Computed values

orthorhombic AgC4N3 (Ima2); rev-vdW-DF2; unit cell volume (32 atoms) 489.8 Å³
TiO2-B; rigid-ion Morse (force field) (remark: doubtful: it relaxed to a cell whose proportions differ from the given one's by over 8%); unit cell volume (24 atoms) 294.1 Å³
tetragonal VMn2Zn (P4/mmm); r²SCAN (remark: doubtful); cell volume (4 atoms) 55.82 Å³
cubic Ba3ScO (Pm-3m); DFT-LDA; unit cell volume 159.1 Å³; number of formula units Z 1; volume per atom 31.81 Å³
tetragonal YLuVAsO8 (I-4m2); r²SCAN; unit cell volume (Z = 2) 310.5 Å³
orthorhombic Fe2PtBC (Cmcm); GGA-PBE; unit-cell volume (Z = 8) 394.8 Å³
tetragonal ZnInPS (P-421m); HSE; cell volume (Z = 4) 365.4 Å³; volume per atom 22.84 Å³
alpha-MgCl2; optB86b-vdW; volume of the conventional unit cell (hexagonal axes, 9 atoms) 200.7 Å³